First-principles data

[rev-vdW-DF2] 2H-MoS₂, at a pressure of 2 GPa: ΔH relative to the 1T polytype = -265.5 meV/atom